## amorphous Si0.4N0.4O0.2, holes trapped by the film itself
DFT-HSE06 results
remark: this method failed its lab check in oxides; a learned potential made the glass; often metastable
standard deviation of the (+2/+1) charge transition level above the VBM across sites: 0.58 eV

## ordered LaTa0.5Nb0.5O4 (P2)
evGW0@PBEsol results
computed energy gap: 5.81 eV

## O12W4Zr (P2_1/c)
r2SCAN+rVV10 results
shear modulus: 81 GPa
Young's modulus: 208 GPa

## Bi4LiNb3O14 (C2/c)
DFT-HSE06 results
computed minimum direct band gap: 4.06 eV
computed SOC-corrected band gap: 3.77 eV
computed direct gap E_g,dir with spin-orbit coupling included: 3.83 eV
lab value: band gap = 3.0 eV